First-principles data

compound  symmetry  system  functional  E_m for Ag vacancy migration (ML potential) [eV]  ML-potential V_Ag diffusion barrier E_mig for transport in all three directions [eV]
Ag2 Cl6 Sn1  P3̄1m  ion: Ag, by: vacancy  the learned potential PET-MAD (on structures that it relaxed and DFT didn't)  0.15  0.45